BiMnK (P4/nmm) by PBEsol -> unit-cell volume 176.6 Å³, number of atoms in the cell 6
Hf2LaNaO6 (Fm-3m) by r2SCAN -> unit-cell volume 541.6 Å³, number of atoms in the cell 40
Mg2Hg2Sr (I4/mmm) by r²SCAN+rVV10 -> unit-cell volume (10 atoms) 259.0 Å³
CoLaSb2 (P4/nmm) by PBEsol -> unit-cell volume 187.6 Å³, number of atoms in the cell 8